Calculated properties

Ti₆AgSn₂ (P6̄2m, hexagonal) by r²SCAN+SOC => cell volume V 165.2 Å³, number of formula units Z 1, volume per atom 18.36 Å³
ScPdAgZn (Imm2, orthorhombic) by HSE12s => cell volume V (Z = 2) 135.7 Å³, volume per atom 16.96 Å³